First-principles data

MACE-MPA-0+D3(BJ) (machine-learned potential) predicts that monoclinic magnesium zinc oxide MgZn₅O₆ (Cm, No. 8) has a formation energy of -1.8 eV per atom. r²SCAN+rVV10 gives CsMnWBr6 (F-43m) a density of 4.88 g/cm³, an energy above competing phases of 225 meV/atom and a cohesive energy of 3.32 eV/atom.